Calculated properties

At the PBE level, wurtzite CdSe [No. 186] shows a conventional cell volume of 120.3 Å³, a number of formula units Z of 2 and a volume per atom of 30.08 Å³. According to PET-OMat-S (machine-learned potential), Cr3CN [No. 63] has a unit cell volume (20 atoms) of 176.1 Å³. At the PBE level, Zr2Ni2In [No. 127] shows a volume of the conventional unit cell (Z = 2) of 173.5 Å³. At the LDA level, Sc4GaC2Sb [No. 187] shows a cell volume V (8 atoms) of 133.4 Å³ and a volume per atom of 16.67 Å³.